Computed values

When C_{i} migration in rutile GeO2 (q=+4) is calculated with r²SCAN, the migration barrier height along [0 0 1] is 1.45 eV and the migration barrier ΔE_m in all three dimensions (upper limit) is 2.73 eV. We ran RPA+ on HSE06's orbitals on Si_{i} migration in wurtzite AlN (q=+4) (remark: r2SCAN's barrier changed by +0.40 eV from the smaller supercell to the larger, so it may not be converged in the cell's size; r2SCAN's value in the smaller cell, where this and the later corrections are taken, differs from the larger cell's by 0.41 eV; this method missed its lab check) and found that its barrier height for (0 0 1) in-plane migration is 3.03 eV.